First-principles data

Y2Pt [Pnma], (100) surface, ending in half a plane of Y over Y and Pt / r2SCAN / WF: 2.75 eV
Ga$_{3}$Y$_{2}$Si [Pmm2, orthorhombic] / r2SCAN / shear modulus: 66 GPa / Young's modulus: 159 GPa
ZnDyCsSe3 [Cmcm] / r2SCAN+rVV10 / number of 5p electrons per cesium atom in filled states: 6.0 / occupied Cs 5p band center relative to the valence band maximum: -7.94 eV / number of 5d electrons per dysprosium atom in filled states: 1.9 / number of 3d electrons per zinc atom in filled states: 10 / occupied Zn 3d band center relative to the valence band maximum: -6.43 eV / number of 4p electrons per selenium atom in filled states: 4.9
2H-zinc(II) sulfide, pressurized to 6 GPa / r2SCAN / length of lattice vector a: 3.719 Å / c-axis lattice parameter: 6.123 Å / mass density: 4.413 g/cm3 / average distance from each atom to its closest neighbor: 2.283 Å / minimum distance from S to its nearest neighbors: 2.283 Å / distance from sulfur to the furthest atom in its first coordination sphere: 2.284 Å; vs lab value: ZnS (hexagonal, P63mc) at ambient pressure: a = 3.814, c = 6.258 Å; ZnS (wurtzite 2H, P63mc) at ambient pressure: density = 4.09 g/cm³ (X-ray density)
ZnMgTe$_{2}$ [Pmn2$_{1}$, orthorhombic] / r2SCAN and r2SCAN+rVV10 / refractive index for polarisation parallel to the a-axis: 2.515 / n$_{b}$: 2.481 / refractive index for light polarized along the c axis: 2.492
LaZnPN [R3m] / HSE06 / volume: 20.0 Å3/atom
Li$_{2}$NaH$_{3}$I$_{2}$ClBr$_{3}$ [P1, triclinic] / PBEsol / mass density: 2.967 g/cm3 / average distance from each atom to its closest neighbor: 1.977 Å / length of lattice vector a: 7.322 Å / cell parameter along the b axis: 7.512 Å / c-axis lattice parameter: 7.560 Å / mean bond length at the Li site for 4-fold coordination: 2.557 Å
Ir$_{2}$Pu [Fd$\bar{3}$m, cubic], scandium atom occupying a plutonium lattice site, 1 in every 8 substituted / rVV10 / density of electronic states g(E) within roughly 0.4 eV on either side of the Fermi level: 2.087 states/eV per atom / spin polarization ratio near the Fermi energy: 70.04 % / total spin moment per cell: 33.78 μB / largest single-site spin moment (m$_{max}$): 4.891 μB
Ti$_{4}$CN$_{3}$ [Pm$\bar{3}$m, cubic] / r2SCAN / superconducting Tc (mu* = 0.10): 8.2 K / superconducting Tc (mu* = 0.16): 3.3 K
calcium fluoride [Fm$\bar{3}$m, cubic], sulfur atom occupying a fluorine lattice site / HSE06 (remark: further charges may be stable) / zero-phonon line energy E$_{ZPL}$ for capture of a hole by the defect with charge -1: 4.83 eV / relaxation energy for hole capture in charge state -1: 1.45 eV / average phonon energy for hole capture in charge state -1: 46 meV / lower bound on the electron–phonon coupling strength (Huang–Rhys S) for hole capture at defect charge -1: 31.4 / ΔE$_{b}$ (classical, nonradiative hole capture, q = -1): 1.97 eV / peak emission energy E$_{em}$ for hole capture at charge -1 (if radiative): 3.38 eV
Pd$_{4}$FeMn$_{3}$ [P2/m, monoclinic], +0.5% isotropic strain within the (001) plane / r2SCAN / theoretical electronic band gap: 0.00 eV
La2N2S [C2/c] / HSE06 / theoretical smallest valence-to-conduction band separation at the same k-point: 1.38 eV / theoretical E$_{g}$^SOC: 1.25 eV